First-principles data

r2SCAN+U predicts that MnFeGaO4 [Imma] has a distance to the convex hull of 8 meV per atom and a density ρ of 5.30 g/cm3. DFT-r2SCAN gives ordered Hg0.25Cd0.75S [P-43m] a NLO coefficient d_powder of 23.4 pm/V, a maximum SHG coefficient d for parallel pump and harmonic polarizations of 32.0 pm/V, an optical refractive index of 2.501 and a Miller's delta of 0.162 pm/V. MACE-MPA-0 (machine-learned potential) predicts that YScGa2N4 [C2/m] (remark: doubtful: the cell is unstable against strain in DFT) has a VRH shear modulus G of 50.29 GPa, a Hill-averaged Young's modulus of 133.4 GPa, a Hill-averaged Poisson ratio of 0.326, an isotropic aggregate VP of 5.856 km/s, a polycrystalline shear wave velocity of 2.974 km/s and an elastic Debye temperature θD of 433.2 K. DFT-HSE06 gives delafossite YCuO2 [R-3m] a computed largest energy gap near the Fermi level of 3.961 eV and a computed energy of the lowest unoccupied state relative to the highest occupied state of 3.961 eV. Experimentally, YCuO2 (phase not stated) has an optical gap of 3.5 eV. r2SCAN+rVV10 gives NbV4Ni [F-43m] a DOS near EF (about ±0.2 eV) of 1.347 states/eV per atom. DFT-HSE06 gives SmEr3S6 [P21/m] (remark: 4f levels left out) a computed band gap of 1.83 eV. AK13 predicts that MnGaNO [Pca21] (on the lattice of ZnGaNO) has a total magnetic moment per atom of 1.25 Bohr magnetons per atom. DFT-r2SCAN gives MgTi4S8 [R-3m] a computed band gap of 0.00 eV. DFT-r2SCAN predicts that ordered MnCo2Ga0.5Al0.5 [P4/mmm] has a computed band gap of 0.00 eV. rev-vdW-DF2 gives Ba2RhCu [P63/mmc] a density ρ of 5.37 g/cm3, an energy above the lowest-energy combination of other phases of -53 meV per atom and a density of states at the Fermi energy of 0.31 per eV per atom. vdW-DF-cx predicts that Bi2InO4F (010) [C2/m] (5.1 Å film) has a surface IP of 5.37 eV. r2SCAN+rVV10 gives CoGeTe3 [R-3] (at 600 K) a lattice thermal conductivity κL of an individual 100 nm crystallite along the a axis of 4.0 W m⁻¹ K⁻¹, a b-axis κph within one 100 nm crystallite of 4.0 W m⁻¹ K⁻¹ and a single-grain lattice thermal conductivity κl (c axis, 100 nm grain) of 0.46 W m⁻¹ K⁻¹. PET-OMat-S (machine-learned potential) gives LiBeAs [P63/mmc] a lowest zone-center optical phonon frequency (negative if imaginary) of 70.11 cm-1. DFT-HSE06 gives LaFeCo2 [R-3m] a total magnetic moment per atom of 1.48 Bohr magnetons per atom. HSE06 with spin–orbit coupling gives the Al0.875In0.125P–GaP0.9375As0.0625 heterointerface, coherently strained to (001)-oriented Al0.5Ga0.5P a ΔEc (GaP0.9375As0.0625 relative to Al0.875In0.125P) of 0.536 eV, a ΔEv (Al0.875In0.125P relative to GaP0.9375As0.0625) of -0.472 eV, a computed bandgap of Al0.875In0.125P of 2.117 eV and a computed bandgap of GaP0.9375As0.0625 of 2.181 eV. PET-OMat-S (machine-learned potential) predicts that Ir7Pd2 [P-62m] has a formation energy from the elements of 0.22 eV/atom. DFT-r2SCAN gives La2NiHfS5 [Cmc21] a DOS at the Fermi level of 0.064 per eV per atom. r2SCAN+U predicts that ferric niobate [C2/m] has a largest phonon frequency in the Brillouin zone of 992 cm-1, a zone-center wavenumber νLO of the highest longitudinal mode of 985 cm-1, a first moment of the normalized phonon density of states of 373 cm-1, a Debye temperature θD from the average phonon frequency of 716 K, a maximum phonon gap of 0 cm-1 and a vibrational energy at 0 K of 69.4 meV per atom. DFT-r2SCAN gives NbRu4Mo [P-6m2] (on the lattice of NbW4Mo) a directionally averaged bare plasma frequency of 4.102 eV, an intraband plasma energy for polarisation parallel to the basal plane of 3.572 eV, a c-axis unscreened plasma energy of 4.996 eV, an orientationally averaged ρλ figure of merit of 15.44 10⁻¹⁶ Ω m², a product of resistivity and electron mean free path in the ab plane of 18.64 10⁻¹⁶ Ω m² and a ρλ product along [001] of 11.50 10⁻¹⁶ Ω m². r2SCAN+rVV10 gives Rb2CaCd2Te4 [C2/m] a Vzz at the Rb nucleus of -0.68 ×10²¹ V/m², an EFG asymmetry (Rb) of 0.44, a Rb quadrupolar coupling magnitude of 2.19 MHz, a max. NQR freq. (Rb) of 1.13 MHz, a Vzz at the Ca nucleus of 2.86 ×10²¹ V/m² and an EFG asymmetry (Ca) of 0.08. DFT-PBEsol gives Mn2FeIn [F-43m] (remark: not the ground state) an elastic stiffness constant C12 of 158.8 GPa, an elastic stiffness constant C44 of 65.40 GPa, a highest spin moment of any atom of 2.964 μ_B and a Hill-averaged Poisson ratio of 0.437. r2SCAN+rVV10 predicts that Ga [Fm-3m] has a density ρ of 6.60 g/cm3, a cohesive energy of 2.91 eV/atom and a density of states at the Fermi energy of 0.398 per eV per atom. As measured, Ga (Cmce) has a cohesive energy of 277 kJ/mol (atomisation enthalpy). As measured, Ga (α, Cmce) has a density of 5.9 g/cm³. DFT-r2SCAN gives Ti6Al2Ge [P-62m] a Vzz at the Al nucleus of 3.33 ×10²¹ V/m², an EFG asymmetry (Al) of 0.02, an Al quadrupolar coupling magnitude of 11.8 MHz, a max. NQR freq. (Al) of 3.54 MHz, a Vzz at the Ge nucleus of -0.70 ×10²¹ V/m² and an EFG asymmetry (Ge) of 0.08. DFT-r2SCAN predicts that Pd4Cu2Ga [P1] has a NN Cu–Cu separation of 2.50 angstrom, a minimum palladium–gallium bond distance d_min of 2.54 angstrom, a minimum palladium–copper bond distance d_min of 2.57 angstrom and a NN Pd–Pd separation of 2.66 angstrom.